First-principles data

Within r2SCAN+rVV10, rhombohedral La3YS6 in R-3, #148 is found to have an electron mass m* in the basal (ab) plane of 3.2 m_0 and a m_e*[001] of 2.3 m_0. orthorhombic PbCdZnO4 in Imma, #74 was studied in r²SCAN, where its m_e*[001] equals 0.18 m_0, its m_e* along a equals 0.18 m_0 and its electron effective mass along [010] equals 0.22 m_0. monoclinic MgCdSe2 in Pc, #7 was studied in r2SCAN+rVV10, where its m_e* at 18° from the (100) plane normal equals 0.16 m_0, its electron effective mass along [010] equals 0.17 m_0 and its electron mass 18° off the c-axis equals 0.19 m_0. triclinic CrHP2O7·7H2O in P-1, #2 was studied in r2SCAN+U+rVV10, where its electron effective mass along a direction 20° from [100] equals 25 m_0 and its electron effective mass m_e* at 21° from the (001) normal equals 40 m_0. Within r2SCAN+rVV10, CuAsTe2 in Pnma is found to have an electron effective mass along [010] of 0.17 m_0, a m_e*[001] of 0.44 m_0 and a m_e* along a of 1.1 m_0. monoclinic CaAcTcN4 in P21/m, #11 was studied in r²SCAN, where its electron effective mass along [010] equals 0.83 m_0, its m_e*[001] equals 1.4 m_0 and its electron effective mass perpendicular to the bc plane equals 3.0 m_0. orthorhombic RbLiUS3 in Cmcm, #63 was studied in r2SCAN+rVV10, where its m_e*[001] equals 3.0 m_0 and its m_e* along a equals 25 m_0. monoclinic NaNp2F7 in C2/m, #12 was studied in r²SCAN, where its electron effective mass along [010] equals 6.3 m_0 and its m_e* along a equals 31 m_0. monoclinic Ba2TeO5 in C2, #5 was studied in r²SCAN, where its m_e*[001] equals 0.55 m_0, its electron effective mass along [010] equals 0.61 m_0 and its electron effective mass perpendicular to the bc plane equals 0.68 m_0. Within r2SCAN+U, monoclinic NaMnF4 in P21/c, #14 is found to have an electron mass 19° off the c-axis of 6.1 m_0, an electron effective mass along [010] of 12 m_0 and a m_e* at 19° from the (100) plane normal of 17 m_0. monoclinic Na5InBr6 in C2/m, #12 was studied in r2SCAN+rVV10, where its electron effective mass along [010] equals 0.52 m_0, its electron effective mass along a direction 3° from [100] equals 0.53 m_0 and its electron effective mass m_e* at 3° from the (001) normal equals 3.8 m_0. Within r2SCAN+rVV10, monoclinic PrICl2 in P21/m, #11 is found to have an electron effective mass along [010] of 0.81 m_0, an electron mass 20° off the c-axis of 1.1 m_0 and a m_e* at 20° from the (100) plane normal of 1.7 m_0.